Calculated properties

Within r2SCAN, La2Ag2Au3 (Cmcm) is found to have an unscreened plasma frequency of 3.19 eV, a root-mean-square Fermi velocity of 4.19 ×10⁵ m/s, a figure of merit ρ0λ of 21.5 ×10⁻¹⁶ Ω m², a min. plasma freq. of 2.94 eV, a maximum plasma frequency of 3.51 eV and a ρ × λ (best axis) of 17.9 ×10⁻¹⁶ Ω m².
Within r2SCAN+rVV10, Sr8NiAg2 (C2/m) is found to have a maximum ρλ over the transport axes of 58.0 ×10⁻¹⁶ Ω m² and a charge-current spin polarization Pj of -39 %.
MgWRh2 (P4/mmm) was studied in r2SCAN, where its volume-normalized absorption cross section of a small nanosphere in water (400–700 nm) equals 13 μm²/μm³ and its volume-normalized absorption cross section of a small nanosphere in water (700–1350 nm) equals 4.3 μm²/μm³.
Within r2SCAN+rVV10, Fm-3m PbF2(110) on F-43m ZnSe(110) is found to have a work of separation of 0.649 J m⁻², a minimum distance across the interface d_min of 1.97 Å and an interface dipole of -1.57 eV.
Ba3Hf2O5S2 (I4/mmm) (at 300 K) was studied in r2SCAN, where its phononic part of the thermal conductivity equals 4.8 W m-1 K-1, its monoisotopic lattice thermal conductivity equals 4.8 W m-1 K-1, its κph with boundary scattering for 100 nm grains equals 3.4 W m-1 K-1, its thermal diffusivity of the lattice equals 2.4 mm²/s, its isochoric heat capacity Cv equals 1.98 MJ/(m³ K) and its heat-capacity-weighted anharmonic linewidth (% of frequency) equals 2.0.
lithium terbium tetraphosphate (C2/c) was studied in r2SCAN shifted to the HSE06 gap, where its long-wavelength refractive index equals 1.61, its high-frequency dielectric constant equals 2.58, its n at 589 nm equals 1.62, its double refraction at long wavelengths equals 0.028, its Δn(589 nm) equals 0.029 and its Abbe's number equals 81.
Ce4PuN5 (I4/mmm) was studied in r2SCAN, where its heat of formation equals -1.66 eV atom⁻¹.
Within r2SCAN, NbVFe (Pmmn) ((2+2) SL) is found to have a heat of formation of 0.11 eV atom⁻¹.
Within HSE06, the (Zn_Ga–In_Ga) defect complex in gallium arsenide is found to have a magnetic moment (q = -1) of 0 μB.
amorphous Ge43Si24Se33 was studied in r2SCAN with HSE06's shift (remark: a learned potential made the glass), where its refractive index n at λ = 1550 nm equals 3.948.
amorphous Sb27As20Te53 was studied in r2SCAN+rVV10 (remark: a learned potential made the glass; this method failed its lab check; its conductivities tend to be low), where its harmonic (Allen-Feldman) thermal conductivity at 600 K equals 0.146 W m-1 K-1.
K4PbF6 (R-3c) was studied in r2SCAN, where its frequency of the strongest Raman-active phonon equals 365 cm-1, its % of total integrated Raman intensity in the dominant peak equals 25, its scattering efficiency per unit path length and solid angle of the strongest Raman peak equals 8.9 ×10⁻⁹ per cm per sr, its differential Raman cross section per unit volume summed over all lines equals 35 ×10⁻⁹ per cm per sr and its isotropic average of the electronic dielectric tensor equals 2.20.
Within r2SCAN, TlPO4·H2O (P-1) is found to have an effective hole mass along a direction 10 degrees from the crystallographic b axis of 2.6 m_e, a m* of holes at 10° from the normal to (100) of 5.9 m_e and an effective mass of holes at 8° to the c-axis of 11 m_e.
GeSiCSn (P3m1) (at a pressure of 10 GPa) was studied in r2SCAN, where its volume strain εV equals -7.931 %.
LaCrSbO6 (Cc) (300 K) was studied in r2SCAN+U, where its cutoff frequency for 50% of the phonon heat transport in 100 nm grains equals 70 cm-1 and its cutoff frequency for 90% of the phonon heat transport in 100 nm grains equals 262 cm-1.
MgCu2-type TmPt2 was studied in r2SCAN, where its reflection dip wavelength λ_dip equals 660 nm and its reflectivity at the dip wavelength equals 46 %.